Simulation summary

| Crystal | Space group | System | Theory | Result |
|---|---|---|---|---|
| Mg2CdSe2Te | Cmc21 | (100) surface, 13.0 Å film | HSEsol | surface electron affinity 3.5 eV |
| Y3O4Br | Cmcm | at 300 K | r²SCAN | lattice thermal conductivity 6.2 W/(m K); isotopically pure lattice thermal conductivity 6.3 W/(m K); lattice thermal conductivity in 100 nm grains 4.7 W/(m K); lattice thermal diffusivity 3.1 mm²/s; isochoric heat capacity 1.98 MJ/(m³ K); heat capacity weighted anharmonic linewidth percent of frequency 1.4 |